{"formula": "copper manganese aluminum telluride Cu2MnAlTe4", "sg": "I-42m, No. 121", "xc": "r2SCAN+rVV10", "magnetic moment on the copper atom [Bohr magnetons]": -0.11, "magnetic moment on the manganese atom [Bohr magnetons]": 4.21, "magnetic moment on the tellurium atom [Bohr magnetons]": -0.06}